DFT results

r2SCAN gives P12 Tc2 W1 in No. 15 a total magnetic moment per formula unit of 0.00 μB.
HSE06+D3 predicts that Ga2 Se5 in No. 87 has a total magnetic moment per formula unit of 0.00 μB.
rVV10 gives VFeO3 in R3 (remark: another spin order may be lower) a total magnetic moment per formula unit of 0.98 μB.
HSE06 predicts that Ba1 Ca1 Mo2 O8 in No. 13 has a total magnetic moment per formula unit of 0.00 μB.
r2SCAN gives Ti3VReNiO in I41md (remark: the magnetic order is undecided) a total magnetic moment per formula unit of 0.90 μB.
r2SCAN gives Al5 Ba2 in No. 63 a total magnetic moment per formula unit of 0.22 μB.
r2SCAN gives Cr1 F3 in No. 167 (remark: other calculations of this phase find no net moment) a total magnetic moment per formula unit of 3.0 μB.
r2SCAN gives Ca1 Mg1 Na1 Sb1 Se1 in No. 156 a total magnetic moment per formula unit of 0.00 μB.
r2SCAN gives Ag3 Li1 O4 in No. 10 a total magnetic moment per formula unit of 0.00 μB.
r2SCAN gives Ca3 Cd1 O4 in No. 44 a total magnetic moment per formula unit of 0.00 μB.
HSE06 predicts that ZnSi2S in R3m has a total magnetic moment per formula unit of 0.00 μB.
PBEsol predicts that LiLaTi2O6 in R3 has a total magnetic moment per formula unit of 0.00 μB.